{"compound": "HfSn4S4Se6", "space_group": "#156", "system": "ε_biax = -1% in the (0001) plane", "method": "HSE06+D3(BJ)", "computed band gap [eV]": 1.1}